{"compound": "Al6W", "space_group": "Cmcm", "method": "r²SCAN", "NN Al–Al separation [angstrom]": 2.52, "W–Al nearest-neighbor distance [angstrom]": 2.58}
{"compound": "Cr4AlAgTe8", "space_group": "F-43m", "method": "r²SCAN+rVV10", "Al–Te nearest-neighbor distance [angstrom]": 2.65, "Cr–Te nearest-neighbor distance [angstrom]": 2.69, "Ag–Te nearest-neighbor distance [angstrom]": 2.72}
{"compound": "Pd3CoBi2O8", "space_group": "P-1", "method": "r²SCAN+U", "Co–O nearest-neighbor distance [angstrom]": 1.89, "Pd–O nearest-neighbor distance [angstrom]": 1.97, "Bi–O nearest-neighbor distance [angstrom]": 2.26}
{"compound": "Na2RbSbCl6", "space_group": "R3", "method": "r²SCAN+rVV10", "Sb–Cl nearest-neighbor distance [angstrom]": 2.60, "Na–Cl nearest-neighbor distance [angstrom]": 2.70, "Rb–Cl nearest-neighbor distance [angstrom]": 3.17}
{"compound": "MoNb3O8", "space_group": "Cm", "method": "r²SCAN", "Nb–O nearest-neighbor distance [angstrom]": 1.83, "Mo–O nearest-neighbor distance [angstrom]": 1.96}
{"compound": "CuPt6Mo", "space_group": "P4/mmm", "method": "r²SCAN", "Mo–Pt nearest-neighbor distance [angstrom]": 2.74, "NN Pt–Pt separation [angstrom]": 2.74, "Pt–Cu nearest-neighbor distance [angstrom]": 2.75}
{"compound": "Zr2Hf3N4", "space_group": "C2/m", "method": "r²SCAN", "Hf–N nearest-neighbor distance [angstrom]": 2.21, "Zr–N nearest-neighbor distance [angstrom]": 2.27}
{"compound": "Al3La", "space_group": "P6_3/mmc", "method": "r²SCAN", "NN Al–Al separation [angstrom]": 2.73, "La–Al nearest-neighbor distance [angstrom]": 3.28}
{"compound": "Zr2UTl2Se6", "space_group": "C2/m", "method": "r²SCAN+rVV10", "Zr–Se nearest-neighbor distance [angstrom]": 2.73, "U–Se nearest-neighbor distance [angstrom]": 2.88, "Tl–Se nearest-neighbor distance [angstrom]": 3.22}
{"compound": "Ni9Se8", "space_group": "Fm-3m", "method": "r²SCAN", "Ni–Se nearest-neighbor distance [angstrom]": 2.30}
{"compound": "Al8Cr4Y", "space_group": "I4/mmm", "method": "r²SCAN", "NN Cr–Cr separation [angstrom]": 2.60, "Cr–Al nearest-neighbor distance [angstrom]": 2.61, "NN Al–Al separation [angstrom]": 2.73, "Y–Al nearest-neighbor distance [angstrom]": 3.14}
{"compound": "FeMnMgO4", "space_group": "P4_122", "method": "r²SCAN+U", "Fe–O nearest-neighbor distance [angstrom]": 1.89, "Mn–O nearest-neighbor distance [angstrom]": 1.93, "Mg–O nearest-neighbor distance [angstrom]": 2.03}
{"compound": "CuGa2Al6", "space_group": "Immm", "method": "r²SCAN", "Cu–Al nearest-neighbor distance [angstrom]": 2.46, "Ga–Al nearest-neighbor distance [angstrom]": 2.62}
{"compound": "V2CrTe6", "space_group": "C2/m", "method": "r²SCAN+rVV10", "V–Te nearest-neighbor distance [angstrom]": 2.67, "Cr–Te nearest-neighbor distance [angstrom]": 2.69}
{"compound": "Ag2CeGe2", "space_group": "I4/mmm", "method": "r²SCAN", "NN Ge–Ge separation [angstrom]": 2.44, "Ag–Ge nearest-neighbor distance [angstrom]": 2.65, "Ce–Ge nearest-neighbor distance [angstrom]": 3.28}
{"compound": "MnMg3Br8", "space_group": "R-3m", "method": "r²SCAN+U+rVV10", "Mg–Br nearest-neighbor distance [angstrom]": 2.67, "Mn–Br nearest-neighbor distance [angstrom]": 2.69}
{"compound": "BiMoTi4", "space_group": "C2/m", "method": "r²SCAN", "NN Ti–Ti separation [angstrom]": 2.75, "Ti–Mo nearest-neighbor distance [angstrom]": 2.76, "Ti–Bi nearest-neighbor distance [angstrom]": 2.89}
{"compound": "In2Zn3S6", "space_group": "P3m1", "method": "r²SCAN+rVV10", "Zn–S nearest-neighbor distance [angstrom]": 2.24, "In–S nearest-neighbor distance [angstrom]": 2.45}
{"compound": "VOF2", "space_group": "P1", "method": "r²SCAN+U", "V–O nearest-neighbor distance [angstrom]": 1.62, "V–F nearest-neighbor distance [angstrom]": 1.89}
{"compound": "CuSrH2F8", "space_group": "P-1", "method": "r²SCAN", "H–F nearest-neighbor distance [angstrom]": 0.98, "Cu–F nearest-neighbor distance [angstrom]": 1.76, "Sr–F nearest-neighbor distance [angstrom]": 2.54}
{"compound": "AlFe3Sc2", "space_group": "R-3m", "method": "r²SCAN", "Fe–Al nearest-neighbor distance [angstrom]": 2.53, "NN Fe–Fe separation [angstrom]": 2.53, "Sc–Fe nearest-neighbor distance [angstrom]": 2.95}
{"compound": "Hf6IrIn2", "space_group": "P-62m", "method": "r²SCAN", "Hf–Ir nearest-neighbor distance [angstrom]": 2.66, "Hf–In nearest-neighbor distance [angstrom]": 3.02}
{"compound": "Sn2SrGe2", "space_group": "P-3m1", "method": "r²SCAN", "Sn–Ge nearest-neighbor distance [angstrom]": 2.72, "Sr–Ge nearest-neighbor distance [angstrom]": 3.31}
{"compound": "Ta3Na2S8", "space_group": "C2/m", "method": "r²SCAN", "Ta–S nearest-neighbor distance [angstrom]": 2.38, "Na–S nearest-neighbor distance [angstrom]": 2.84}